At the r²SCAN level, CsNaHgF6 [P312] shows a d_NN(Hg–F) of 2.08 Å, a d_NN(Na–F) of 2.30 Å and a d_NN(Cs–F) of 2.98 Å.

At the r2SCAN+U level, FeAg₃Br₂F₆ [C2] shows a d_NN(Fe–F) of 1.89 Å, a d_NN(Ag–F) of 2.26 Å and a d_NN(Ag–Br) of 2.59 Å.

At the r²SCAN level, AcBeKF₆ [P2₁/m] shows a d_NN(Be–F) of 1.55 Å, a d_NN(Ac–F) of 2.48 Å and a d_NN(K–F) of 2.73 Å.

According to r²SCAN, Nb₂Ge [Pnma] has a d_NN(Nb–Ge) of 2.60 Å.

According to r2SCAN+U, Mo₃RbCs₂F₁₂ [R-3m] has a d_NN(Mo–F) of 2.02 Å, a d_NN(Rb–F) of 2.83 Å and a d_NN(Cs–F) of 2.91 Å.

According to r2SCAN+U+rVV10, TiKRb₂Br₆ [Pmmn] has a d_NN(Ti–Br) of 2.57 Å, a d_NN(K–Br) of 3.10 Å and a d_NN(Rb–Br) of 3.50 Å.

According to r²SCAN, BiSrF₇ [P2₁/m] has a d_NN(Bi–F) of 2.02 Å and a d_NN(Sr–F) of 2.47 Å.

According to r2SCAN+rVV10, BaCdGeSe4 [Ama2] has a d_NN(Ge–Se) of 2.33 Å, a d_NN(Cd–Se) of 2.58 Å and a d_NN(Ba–Se) of 3.31 Å.

At the r²SCAN level, RuMg₂Ca [Cmcm] shows a d_NN(Mg–Ru) of 2.72 Å and a d_NN(Ca–Ru) of 2.98 Å.

At the r²SCAN level, Ag₂SrO₂ [I4₁/amd] shows a d_NN(Ag–O) of 2.09 Å and a d_NN(Sr–O) of 2.42 Å.

According to r2SCAN+U, V₂FeO₆ [P4₂nm] has a d_NN(V–O) of 1.78 Å and a d_NN(Fe–O) of 1.97 Å.

According to r2SCAN+rVV10, TlK₂S₂ [Cmc2₁] has a d_NN(Tl–S) of 2.71 Å and a d_NN(K–S) of 3.07 Å.

According to r2SCAN+U, ReNiBaO₆ [C2] has a d_NN(Re–O) of 1.82 Å, a d_NN(Ni–O) of 1.85 Å and a d_NN(Ba–O) of 2.66 Å.

According to r²SCAN, ordered Mg₀.₇₅Zn₀.₂₅In₃ [P4/mmm] has a NN In–In separation of 3.19 Å, a d_NN(Zn–In) of 3.19 Å and a d_NN(Mg–In) of 3.25 Å.

According to r²SCAN, Ag2ZnGa3 [Pmm2] has a d_NN(Zn–Ga) of 2.64 Å, a NN Ga–Ga separation of 2.68 Å, a d_NN(Ag–Zn) of 2.77 Å and a d_NN(Ag–Ga) of 2.78 Å.

At the r²SCAN level, SnScF₇ [P2₁/c] shows a d_NN(Sn–F) of 1.95 Å and a d_NN(Sc–F) of 2.02 Å.